Calculated properties

titanium iron cobalt arsenide (Ti2FeCoAs2) in Immm
functional: r2SCAN
conventional cell volume: 170.9 Å³
number of formula units Z: 2

Pd2La2SiAs in P-6m2
functional: PBEsol
conventional cell volume (6 atoms): 130.6 Å³
volume per atom: 21.77 Å³